First-principles data

We ran GGA-PBEsol on B2 MgAu (Pm-3m) (-2.4% uniaxial strain along [001]) (remark: without LO-TO splitting) and found that its highest phonon wavenumber at q = 0 (without LO–TO splitting) is 207 cm⁻¹.
When ordered Ga$_{0.5}$Sc$_{0.5}$N (P3m1) is calculated with PET-OMAD-S (machine-learned potential), the mean atomic volume is 12.8 A^3/atom.
We ran HSE on olivine-type ScLiSiO$_4$ and found that its theoretical bandgap energy is 6.66 eV.
When Cd$_2$Zn$_2$HfSrSb$_4$ (P2/m) is calculated with GGA-PBEsol, the calculated density is 7.458 g/cc, the average nearest-neighbor distance is 2.817 Å, the unit-cell edge length a is 6.932 Å, the b-axis length is 4.694 Å, the c-axis length is 7.586 Å and the β angle of the conventional unit cell is 90.35 deg.
When Cs4TeS5 (P1) is calculated with HSE, the theoretical E$_g$^dir is 2.24 eV and the theoretical E$_{gap}$ with SO coupling is 2.23 eV.
When RbSbCl$_6$ (C2/c) is calculated with GGA-PBE, the calculated density is 2.41 g/cc, the energy above the convex hull of competing phases is -65 meV per atom and the atomisation energy per atom is 2.61 eV atom⁻¹.
We ran r2SCAN with the coupling to phonons on ZnPt$_7$ (Fm$\bar{3}$m) and found that its electronic heat capacity coefficient γ$_{el}$ (r2SCAN functional) is 34.32 mJ/(mol K²).
We ran r²SCAN on Li2GeO3 (C2/c) and found that its calculated density is 4.58 g/cc and its atomisation energy per atom is 4.67 eV atom⁻¹. In experiments on Li2GeO3 (Cmc21), the density is 3.5 g/cm³ (single crystal, 293 K, ultrasonic velocity).
We ran rev-vdW-DF2 on a sheet of VTe$_2$ (bilayer, one layer rotated by 180°, Te directly above V) and found that its largest single-site spin moment (m$_{max}$) is 0.930 μ_B.
We ran the Wannier-Mott model (on r2SCAN's masses and permittivity) on Li$_2$KAs (Pmmn) and found that its exciton radius in the hydrogenic Wannier-Mott model is 16.8 Å and its exciton binding energy in the hydrogenic Wannier model is 0.080 eV.
We ran r2SCAN+rVV10 on InGa2Al2Sb5 (R3m) and found that its net spin moment is 0.00 μB/atom.
We ran VASP (PBE+U) on Ca in 10 nm of Al5Ga14In17N36 and found that its defect level above the VBM is 0.5801 eV, its activation energy for electron capture is 0.471 eV and its log10 SRH carrier lifetime is -4.14 s.